Simulation summary

Within AMSET without the carriers' screening of phonons (r²SCAN's bands fitted to HSE06's, with spin-orbit coupling), Cu₂S₂Se₂SiZn (space group Pc, No. 7) (temperature: 600, bands: hse06, carriers: electrons, doping: 19) is found to have a thermoelectric power from AMSET for 10¹⁹ electrons/cm³ at 600 K of -198 μV/K, a maximum n-type power factor at 600 K (AMSET) of 7.4 μW/(cm K²), an n-type PF_max at 600 K (AMSET, best axis) of 10.0 μW/(cm K²), an AMSET n-type PF_best/PF_worst at 600 K and the optimal doping for the best axis of 2.7 and a peak dimensionless figure of merit for electron carriers at 600 K with an assumed phonon thermal conductivity κ_ph of 0.34.